Simulation summary

With r2SCAN, we obtain for LiCa$_{2}$IO$_{6}$ in R-3, No. 148 a unit cell volume (hexagonal axes, 30 atoms) of 348.6 Å³.

With PBEsol, we obtain for Cd$_{2}$HgSe$_{3}$ in Cc, No. 9 a conventional cell volume of 680.8 Å³ and a number of atoms in the cell of 24.

Calculations on Rn in Fm-3m with r²SCAN+D3(BJ) (remark: doubtful: two programs disagree under rVV10) yield a conventional cell volume (4 atoms) of 264.8 Å³.

Calculations on NiVSb$_{2}$ in P6$_{3}$/mmc, No. 194 with BEEF-vdW yield a unit cell volume of 150.9 Å³ and a number of formula units Z of 2.